Computed values

Q: What does HSE06 + SOC give for holes in HfPdSi (Pnma)?
A: The highest power factor over relaxation time (300 K) is 9.0 ×10¹⁰ W/(m K² s), the highest power factor over relaxation time (600 K) is 18 ×10¹⁰ W/(m K² s) and the highest power factor over relaxation time (900 K) is 20 ×10¹⁰ W/(m K² s).

Q: What does r²SCAN+rVV10 give for the (010) surface of P2Te2O9 (Cc) (remark: a learned potential puts a cut that couldn't be used 0.10 J/m² lower)?
A: The surface semilocal electron affinity is 4.08 eV and the surface semilocal ionisation energy is 8.40 eV.

Q: What does r²SCAN give for ordered LiGeAs0.25P0.75 (R3m) (remark: doubtful: the cell and its end members may not have kept one structure)?
A: The energy of mixing from LiGeP and LiGeAs in the R3m structure is 3.082 meV/atom.

Task: estimate the r²SCAN0 result for PbFCl-type NdSeF.
Answer: largest spin moment on one atom 2.734 μB

Task: estimate the r²SCAN result for Ca3N2 (Ia-3).
Answer: electrons per atom (filled shells, N 2p) 4.9 and band centre from the valence band top (filled shells, N 2p) -0.57 eV

Q: What does r²SCAN+U shifted to the HSE06 gap give for Ba2Fe2O5 (dibarium ferrite) (P4/mmm)?
A: The theoretical onset above band gap is 1.04 eV, the onset of direct absorption at 10 per μm is 3.81 eV, the direct absorption at 589 nm is 0.00 per μm and the efficiency of an ideal solar cell 0.5 μm thick by direct absorption is 2.2 %.

Task: estimate the r²SCAN+rVV10 result for CuIn2Se4 (I-4).
Answer: resistivity times mean free path along worst axis 25.1 ×10⁻¹⁶ Ω m²

Q: What does PBEsol give for the W-Al compound W2Al3 (P4/m)?
A: The volume is 15.0 Å³ per atom.

Q: What does r²SCAN give for the V-Fe-Ni compound V2FeNi (P4/mmm)?
A: The reflectance (450 nm) is 53 %, the reflectance (550 nm) is 52 %, the reflectance (633 nm) is 53 % and the reflectance (650 nm) is 54 %.

Task: estimate the PBEsol result for LiPtH (P4/mmm).
Answer: resistivity times mean free path, ρλ (in the basal plane) 12.29 10⁻¹⁶ Ω m², resistivity times mean free path, ρλ (along c) 15.17 10⁻¹⁶ Ω m², Poisson's ratio (Hill average) 0.292, longitudinal speed of sound in a polycrystal 4.033 km/s, transverse speed of sound in a polycrystal 2.185 km/s and elastic Debye temperature 336.5 K

Q: What does r²SCAN give for the Tb-Ni-Ga compound Tb6Ni2Ga (Immm)?
A: The unscreened plasma energy of free electrons is 1.95 eV, the least unscreened plasma energy over polarisations is 1.57 eV, the lowest plasmon is 13.08 eV, the plasmonic quality −ε1/ε2 at 633 nm is 0.20, the sunlight absorbed by an opaque piece is 41 % and the daylight through a 10 nm film is 26 %.

Q: What does r²SCAN with HSE06 band edges give for a vacancy on the Sr sublattice in strontium tungsten nitride Sr3WN4 (Pmn21) (site 2a at 0 0.14 0, in the growth that favours it most)?
A: The formation energy with Fermi level at valence band top (charge -1) is 5.18 eV and the formation energy with Fermi level at valence band top (charge -2) is 6.30 eV.